Computed values

[PBEsol] Be3 Hg2 S6 Zn1 in P3m1, No. 156: frequency of the lowest Γ-point optical mode (negative values denote imaginary frequencies) = 14.55 1/cm
[r2SCAN] Ag1 In1 Zn1 Zr1 in Pmmm, No. 47: Im ε_inter at ħω = 3 eV = 12, Im ε_inter at ħω = 5 eV = 11
[r2SCAN+rVV10] Sr3Si0.75Ge0.25O in Pnma, No. 62, randomly mixed alloy: E_f = -1.56 eV atom⁻¹
[r2SCAN+U] Cl2 Cr3 F6 K2 in P21/c, No. 14: E_f = -2.57 eV atom⁻¹
[r2SCAN] As1 K1 Mg1 in P4/nmm, No. 129: E_f = -0.85 eV atom⁻¹
[r2SCAN+U+rVV10] vanadium(III) oxychloride in Pmmn, No. 59, for T = 600 K: 3rd-order/2nd-order force ratio in percent for thermal displacements with classical statistics = 23, 100 × τ_4ph⁻¹/τ_total⁻¹ for heat-carrying modes = 26, percent of lattice heat conduction due to interband phonon tunneling = 3
[r2SCAN] Gd3Os2O10 in P-1: volume per atom = 12.2 Å3/atom
[r2SCAN] Ag2 Mg3 in I4/mmm, No. 139: ω_p = 7.67 eV, Fermi velocity v_F (rms) = 12.7 ×10⁵ m/s, λ × ρ_0 = 11.0 ×10⁻¹⁶ Ω m², minimum unscreened plasma frequency = 7.65 eV, largest principal plasma frequency = 7.70 eV, ρλ product along the best axis = 10.9 ×10⁻¹⁶ Ω m²